- Cr2CoNi6 in Fmmm: r2SCAN meta-GGA Cr-site V_zz -0.44 ×10²¹ V/m², η_Q(Cr) 0.79, Cr quadrupolar coupling magnitude 1.60 MHz, highest ν_NQR(Cr) 0.876 MHz, Co-site V_zz 3.23 ×10²¹ V/m², η_Q(Co) 0.44
- Ni(SCN)2 in C2/m: r2SCAN+rVV10 Ni-site V_zz -6.51 ×10²¹ V/m², η_Q(Ni) 0.05, Ni quadrupolar coupling magnitude 25.5 MHz, highest ν_NQR(Ni) 12.7 MHz, C-site V_zz -2.98 ×10²¹ V/m², η_Q(C) 0.03